Calculated properties

Hole carriers in Ag2HgSnTe3S [Cm] was studied in HSE06 + spin-orbit coupling, where its highest power factor over relaxation time (300 K) equals 11 ×10¹⁰ W/(m K² s), its highest power factor over relaxation time (600 K) equals 32 ×10¹⁰ W/(m K² s) and its highest power factor over relaxation time (900 K) equals 50 ×10¹⁰ W/(m K² s).
Within r2SCAN + spin-orbit coupling, hole carriers in strontium indium arsenide SrInAs [Pnma] (remark: The undoped crystal's own electrons and holes change the coefficient by 10 μV/K or more up to 10²⁰ per cm³ at 300 K, up to 10²⁰ at 600 K and up to 10²⁰ at 900 K, and the second set's often at heavier doping and lower temperature too. Those values, of which some even have their sign reversed, hang on the overlap, and on giving electrons and holes the same relaxation time. r2SCAN can close a real gap. HSE06 gives these bands no gap) is found to have a highest power factor over relaxation time (300 K) of 3.8 ×10¹⁰ W/(m K² s), a highest power factor over relaxation time (600 K) of 8.1 ×10¹⁰ W/(m K² s) and a highest power factor over relaxation time (900 K) of 10 ×10¹⁰ W/(m K² s).
Within HSE06 + spin-orbit coupling, conduction electrons in omeiite (OsAs2) is found to have a highest power factor over relaxation time (with a coefficient of at least 100 microvolt per K, 300 K) of 9.3 ×10¹⁰ W/(m K² s).
Within r2SCAN + spin-orbit coupling, conduction electrons in strontium scandium sulfide SrSc2S4 [Pnma] is found to have a highest power factor over relaxation time (with a coefficient of at least 100 microvolt per K, 600 K) of 11 ×10¹⁰ W/(m K² s) and a highest power factor over relaxation time (with a coefficient of at least 100 microvolt per K, 900 K) of 22 ×10¹⁰ W/(m K² s).
Conduction electrons in cubic SrF2 [Fm-3m] was studied in r2SCAN + spin-orbit coupling, where its highest power factor over relaxation time (300 K) equals 3.0 ×10¹⁰ W/(m K² s), its highest power factor over relaxation time (600 K) equals 8.4 ×10¹⁰ W/(m K² s) and its highest power factor over relaxation time (900 K) equals 15 ×10¹⁰ W/(m K² s).
Conduction electrons in Ba3In2O5F2 [I4/mmm] was studied in HSE06 + spin-orbit coupling, where its highest power factor over relaxation time (300 K) equals 3.1 ×10¹⁰ W/(m K² s), its highest power factor over relaxation time (600 K) equals 8.5 ×10¹⁰ W/(m K² s) and its highest power factor over relaxation time (900 K) equals 14 ×10¹⁰ W/(m K² s).
Hole carriers in Cu3PO4 [P-43m] was studied in r2SCAN + spin-orbit coupling (remark: The undoped crystal's own electrons and holes change the coefficient by 10 μV/K or more up to 10²¹ per cm³ at 300 K, up to 10²¹ at 600 K and up to 10²¹ at 900 K, and the second set's often at heavier doping and lower temperature too. Those values, of which some even have their sign reversed, hang on the overlap, and on giving electrons and holes the same relaxation time. r2SCAN can close a real gap. HSE06 gives these bands a gap of 1.15 eV), where its highest power factor over relaxation time (300 K) equals 3.4 ×10¹⁰ W/(m K² s), its highest power factor over relaxation time (600 K) equals 3.3 ×10¹⁰ W/(m K² s) and its highest power factor over relaxation time (900 K) equals 0.47 ×10¹⁰ W/(m K² s).
Conduction electrons in KSrAsO4·8H2O [I41md] was studied in HSE06 + spin-orbit coupling, where its highest power factor over relaxation time (300 K) equals 3.0 ×10¹⁰ W/(m K² s), its highest power factor over relaxation time (600 K) equals 8.5 ×10¹⁰ W/(m K² s) and its highest power factor over relaxation time (900 K) equals 15 ×10¹⁰ W/(m K² s).
Hole carriers in scheelite-type BaWO4 was studied in HSE06 + spin-orbit coupling, where its highest power factor over relaxation time (300 K) equals 16 ×10¹⁰ W/(m K² s), its highest power factor over relaxation time (600 K) equals 21 ×10¹⁰ W/(m K² s) and its highest power factor over relaxation time (900 K) equals 21 ×10¹⁰ W/(m K² s).
Holes in Al2SbAs [P-4m2] was studied in HSE06 + spin-orbit coupling, where its highest power factor over relaxation time (300 K) equals 6.4 ×10¹⁰ W/(m K² s), its highest power factor over relaxation time (600 K) equals 24 ×10¹⁰ W/(m K² s) and its highest power factor over relaxation time (900 K) equals 54 ×10¹⁰ W/(m K² s).
Within r2SCAN + spin-orbit coupling, conduction electrons in lanthanum aluminum germanide LaAlGe [I41md] (remark: The undoped crystal's own electrons and holes change the coefficient by 10 μV/K or more up to 10²⁰ per cm³ at 300 K, up to 10²¹ at 600 K and up to 10²¹ at 900 K, and the second set's often at heavier doping and lower temperature too. Those values, of which some even have their sign reversed, hang on the overlap, and on giving electrons and holes the same relaxation time. r2SCAN can close a real gap. HSE06 gives these bands no gap) is found to have a highest power factor over relaxation time (300 K) of 22 ×10¹⁰ W/(m K² s), a highest power factor over relaxation time (600 K) of 49 ×10¹⁰ W/(m K² s) and a highest power factor over relaxation time (900 K) of 53 ×10¹⁰ W/(m K² s).
Hole carriers in AuSbO3 [C2/m] was studied in r2SCAN + spin-orbit coupling (remark: The undoped crystal's own electrons and holes change the coefficient by 10 μV/K or more up to 10²⁰ per cm³ at 300 K, up to 10²⁰ at 600 K and up to 10²¹ at 900 K, and the second set's often at heavier doping and lower temperature too. Those values, of which some even have their sign reversed, hang on the overlap, and on giving electrons and holes the same relaxation time. r2SCAN can close a real gap. HSE06 gives these bands a gap of 0.44 eV), where its highest power factor over relaxation time (300 K) equals 3.8 ×10¹⁰ W/(m K² s), its highest power factor over relaxation time (600 K) equals 10 ×10¹⁰ W/(m K² s) and its highest power factor over relaxation time (900 K) equals 16 ×10¹⁰ W/(m K² s).